Mg2H4MoWO10 [P1]
functional: GGA-PBEsol
volume of the unit cell: 211.6 Å³
number of formula units Z: 1

Zr2Pt2GaSb [I-42d]
functional: r²SCAN
volume of the unit cell: 497.5 Å³
number of formula units Z: 4
volume per atom: 20.73 Å³

Hf3Si2 [P4/mbm]
functional: SevenNet-0 (machine-learned potential)
volume of the unit cell (10 atoms): 181.6 Å³
volume per atom: 18.16 Å³

HfTi2ZrN4 [P3m1]
functional: LDA
volume of the unit cell: 82.17 Å³
number of atoms in the cell: 8
volume per atom: 10.27 Å³

TiRu2Ni [P4/mmm, No. 123]
functional: HSE06
volume of the unit cell: 51.77 Å³
number of formula units Z: 1

GeWO5 [P21]
functional: r2SCAN+rVV10
volume of the unit cell: 292.9 Å³
number of formula units Z: 4

La3Pd6Zn2 [Im-3m]
functional: r²SCAN
volume of the unit cell (Z = 4): 901.1 Å³

NaLiTaNbO6 [R3]
functional: MACE-MPA-0 (machine-learned potential)
volume of the unit cell (hexagonal axes): 376.2 Å³
number of formula units Z: 3